Ge(SeO3)2 (space group P21/c), O vacancy, site 4e at 0.28 0.16 0.98
functional: r2SCAN with HSE06 band edges
(-/2-) CTL above the VBM: 4.68 eV
(-/2-) CTL below the CBM: 1.15 eV

Ti2SnO6 (space group P2_1/c, No. 14)
functional: r2SCAN+rVV10
mass per unit volume: 5.32 g cm⁻³
energy relative to the most stable decomposition products: 10 meV/atom
cohesive energy (E_coh): 6.27 eV per atom

SnC2O4 (space group C2/c, No. 15)
functional: DFT (LDA)
atomic volume: 12.6 Å3/atom

Zn5Ga2Al4 (space group C2/m, No. 12)
functional: DFT-r2SCAN
single-crystal elastic constant C11: 72.5 GPa
single-crystal elastic constant C12: 59.7 GPa
single-crystal elastic constant C13: 50.0 GPa
single-crystal elastic constant C22: 131 GPa
single-crystal elastic constant C23: 57.5 GPa
single-crystal elastic constant C33: 116 GPa

wurtzite GaN, defect pair of a Ge-for-Ga substitution and a C-for-Ga substitution
functional: DFT-HSE06
binding energy (> 0 is attractive) for Fermi level at the valence band maximum: -0.35 eV
binding energy (> 0 is attractive) for Fermi level in the middle of the gap: -0.19 eV
binding energy (> 0 is attractive) for Fermi level at the conduction band minimum: 0.41 eV
binding energy (> 0 is attractive) for neutral defects: 0.41 eV

Mn3FeSi4 (space group R3, No. 146)
functional: DFT-r2SCAN
formation energy per atom: -0.32 eV per atom

TeSe2 (space group R-3m, No. 166), n-type carriers
functional: r2SCAN with spin–orbit coupling
remark: The undoped crystal's own electrons and holes change the coefficient by 10 μV/K or more up to 10¹⁸ per cm³ at 300 K, up to 10¹⁹ at 600 K and up to 10¹⁹ at 900 K, and the second set's often at heavier doping and lower temperature too. Those values hang on the gap, and on giving electrons and holes the same relaxation time. r2SCAN usually makes a gap too narrow. HSE06 gives these bands a gap of 0.21 eV
Seebeck coefficient at 900 K and a carrier concentration of 1e+18 cm⁻³: -22 μV K⁻¹
Seebeck coefficient at 900 K and a carrier concentration of 1e+19 cm⁻³: -54 μV K⁻¹
Seebeck coefficient at 900 K and a carrier concentration of 1e+20 cm⁻³: -117 μV K⁻¹

Sr5Ti5O13 (space group P-1, No. 2)
functional: r2SCAN+U
atomic volume: 13.2 Å3/atom